rhombohedral In6Ga3Sn (R32); r²SCAN; reflectivity for light of wavelength 450 nm 86 %; reflectivity for light of wavelength 550 nm 83 %; reflectivity for light of wavelength 633 nm 84 %; reflectivity for light of wavelength 650 nm 84 %
orthorhombic CrSbO4 (Cmmm); r2SCAN+U; effective mass of electrons 0.59 m_0
orthorhombic Rb2CuCl4 (Cmce); HSE06; theoretical E_gap 2.8 eV
rhombohedral La2Ga2Te (R-3m); r2SCAN+rVV10; avg. Bader charge (La) 1.49 e; avg. Bader charge (Ga) -0.84 e; avg. Bader charge (Te) -1.31 e
monoclinic SrLaMnTaO6 (Pc); r2SCAN+U; average on-site harmonic force constant for strontium 117 N/m; average on-site harmonic force constant for lanthanum 175 N/m; average on-site harmonic force constant for manganese 138 N/m; average on-site harmonic force constant for tantalum 490 N/m; average on-site harmonic force constant for oxygen 174 N/m
tetragonal Ti9Zn2Al (P4/mmm); r²SCAN; EFG Vzz (Zn) 0.01 ×10²¹ V/m²; EFG Vzz (Al) -0.20 ×10²¹ V/m²; asymmetry parameter η of the Al EFG tensor 0.00; absolute value of the nuclear quadrupole coupling constant of aluminum 0.692 MHz; highest Al NQR frequency 0.208 MHz
Fe7Co11 (Cmmm), compare: mixture; PBEsol against the same mixture relaxed again; formation energy with respect to competing phases (PBEsol) 33 meV atom⁻¹
monoclinic Ca2MgFeO6 (C2/m); r2SCAN+U; d(log moment)/d(log volume) 0.23
tetragonal SnSb4O12 (I4/mmm); r²SCAN; frequency ω of the strongest infrared-active mode 725 cm^-1; intensity of the strongest IR band 3639 km/mol; total IR intensity 13795 km/mol; highest polar LO phonon frequency 892 cm^-1
orthorhombic CaAg2(1 0 1) (Imma), terminated by Ca over 2 Ag; r²SCAN; outward relaxation of surface Ca atoms relative to the slab center -0.39 Å
Ag2Al2Te3Se (C2); r2SCAN with spin–orbit coupling; Seebeck coefficient α at 900 K without doping -609 uV/K
orthorhombic BaMnSc2S5 (Cmc2_1); r²SCAN; V/N 22 Å^3/atom